Calculated properties

Formula  Functional  W_sep [J/m2]  Shortest distance across the interface [Å]  Interface dipole Δ [eV]
YF3(010) deposited on hexagonal BN(0001)  r2SCAN+rVV10  0.27  2.82  0.15